DFT results

r2SCAN with HSE06 band edges gives the Bi_i defect in monoclinic Bi14O16(SeO4)5 (C2) (in equilibrium with the host's decomposition products) a formation energy with Fermi level at valence band top (charge +3) of -1.55 eV, a formation energy with Fermi level at valence band top (charge +2) of 1.13 eV and a formation energy with Fermi level at valence band top (charge +1) of 2.88 eV. r2SCAN+rVV10 with HSE06 band edges predicts that the v_Si defect in monoclinic Ag2CdSiTe2Se2 (C2) (Δμ at the growth limit of lowest defect ΔHf) has a formation energy with Fermi level at valence band top (charge -4) of 7.04 eV. r2SCAN with HSE06 band edges predicts that the H_i defect in orthorhombic BaGa4O7 (Pmn21) (Δμ at the growth limit of lowest defect ΔHf) has a formation energy with Fermi level at valence band top (charge +1) of -2.46 eV and a formation energy with Fermi level at valence band top (charge -1) of 5.77 eV. r2SCAN+rVV10 with HSE06 band edges gives the Al_Ge defect in orthorhombic BaAg2GeSe4 (I222) (Δμ at the growth limit of lowest defect ΔHf) (remark: Its formation energy is below zero at every Fermi level, so either the crystal takes up this defect in bulk, or a competing phase that would limit it isn't listed) a formation energy with Fermi level at valence band top (charge 0) of -0.21 eV and a formation energy with Fermi level at valence band top (charge -1) of -0.17 eV.